Q: What does r²SCAN give for Zr3CoGe2 in Pnma?
A: The resistivity times mean free path along worst axis is 70.3 ×10⁻¹⁶ Ω m².

Task: estimate the r²SCAN result for orthorhombic AlGa₂Ir₂NiV₃ in Amm2, No. 38.
Answer: resistivity times mean free path along worst axis 58.5 ×10⁻¹⁶ Ω m²

Task: estimate the r²SCAN result for tetragonal Cu₃Ge₄IrSr₂ in P4̄m2, No. 115.
Answer: resistivity times mean free path along worst axis 41.6 ×10⁻¹⁶ Ω m²

Q: What does r2SCAN+rVV10 give for Ca3P in P21/m?
A: The resistivity times mean free path along worst axis is 102 ×10⁻¹⁶ Ω m².